compound; space group; method; result
LaCu₂; P6/mmm; DFT-r2SCAN; unit cell volume (3 atoms) 61.92 Å³
BaAl2O4; I41/a; r2SCAN+D3(BJ)-ATM; "unit cell volume 365.9 Å³; number of atoms in the cell 28"
C₁₀H₈N₂; P2₁/c; rVV10; unit cell volume (Z = 2) 403.2 Å³
RaSrCaFeO6; F-43m; PBEsol+U; "unit cell volume (40 atoms) 543.2 Å³; volume per atom 13.58 Å³"
Zn₂OS; I4̄2d; DFT-HSE06; unit cell volume (16 atoms) 247.2 Å³
K₂RbTlI₄; P2/m; PET-OMat-S (machine-learned potential); unit cell volume (Z = 1) 380.9 Å³
Ta₂MoCrN₄; P6̄m2; PET-OMat-S (machine-learned potential); "unit cell volume 80.26 Å³; number of atoms in the cell 8; volume per atom 10.03 Å³"
Sn4Pb4C5Ge3; P3m1; rev-vdW-DF2; "unit cell volume 349.4 Å³; number of atoms in the cell 16"
PdMoF₇; Imma; r2SCAN+U; "unit cell volume 596.2 Å³; number of atoms in the cell 36; volume per atom 16.56 Å³"
Sr₂Pt₄CuGe₃; P4̄m2; DFT-r2SCAN; unit cell volume (Z = 1) 193.5 Å³
Pd₈Zn₂Pb; C2/m; DFT-r2SCAN; unit cell volume (22 atoms) 339.1 Å³
PtIn₂; Fm3̄m; DFT-r2SCAN; "unit cell volume 262.5 Å³; number of atoms in the cell 12"